Computed values

Compound, Symmetry, Functional, Result
K2Pb2S3, I213, PBEsol, volume of the unit cell (Z = 4) 850.1 Å³; volume per atom 30.36 Å³
orthorhombic Ba₅SrTa₂N₆, Amm2, HSE06, cell volume 635.7 Å³; number of atoms in the cell 28